First-principles data

Formula; Symmetry; Method; Unit-cell volume (4 atoms) [Å³]
NbB; P21/m; PBEsol; 44.88